## Pt4Rh [R-3m]
DFT (r2SCAN) results
remark: metallic, and in good metals electrons carry most of the heat
B/G: 3.29
speed of sound (longitudinal): 4.32 km s⁻¹
transverse wave speed c_T: 2.01 km s⁻¹
average sound speed v_avg: 2.26 km s⁻¹
θ_D: 273 K
amorphous limit of the lattice thermal conductivity: 0.76 W/mK

## Er3Si3O10F [P21/c]
DFT (r2SCAN) results
B/G: 2.11
speed of sound (longitudinal): 6.05 km s⁻¹
transverse wave speed c_T: 3.26 km s⁻¹
average sound speed v_avg: 3.64 km s⁻¹
θ_D: 473 K
amorphous limit of the lattice thermal conductivity: 1.3 W/mK